Computed values

MgCdAsCl (P6̄m2, no. 187) / PET-OMAD-S (machine-learned potential) / conventional cell volume: 100.1 Å³ / number of formula units Z: 1
Hf2NbS3Te3 (P3m1) / rVV10 / conventional cell volume: 230.8 Å³ / number of atoms in the cell: 9 / volume per atom: 25.65 Å³
intermetallic Ta₂WCo (Fm3̄m, no. 225) / DFT (PBEsol) / conventional cell volume: 245.4 Å³ / number of formula units Z: 4 / volume per atom: 15.34 Å³
Sr₂PtSbO₆ (C2/m, no. 12) / DFT (r2SCAN) / conventional cell volume: 282.0 Å³ / number of atoms in the cell: 20 / volume per atom: 14.10 Å³
Sc3Cr3S7 (R3) / DFT (r2SCAN) / conventional cell volume (hexagonal axes, 39 atoms): 719.5 Å³
Cd₈S₇Se (P3m1, no. 156) / Stillinger-Weber (force field) / conventional cell volume (16 atoms): 402.8 Å³
Zr3MoSi2 (Fmm2) / r2SCAN+SOC / conventional cell volume (24 atoms): 428.0 Å³
Au7AgCuSn3 (Imm2) / DFT (r2SCAN) / conventional cell volume (24 atoms): 443.3 Å³
tetragonal PbTiO₃ (P4mm, no. 99) / r2SCAN+rVV10 / conventional cell volume: 63.25 Å³ / number of formula units Z: 1 / volume per atom: 12.65 Å³
potassium palladium iodide K₂PdI₄ (P4/mmm, no. 123) / DFT (r2SCAN) / conventional cell volume (Z = 1): 298.3 Å³ / volume per atom: 42.61 Å³
barium scandium zirconium oxide BaSc₂ZrO₆ (R32, no. 155) / DFT (PBEsol) / conventional cell volume (hexagonal axes): 392.4 Å³ / number of formula units Z: 3 / volume per atom: 13.08 Å³
indium chloride InCl (R3m, no. 160) / r2SCAN+rVV10 / conventional cell volume (hexagonal axes, 18 atoms): 574.7 Å³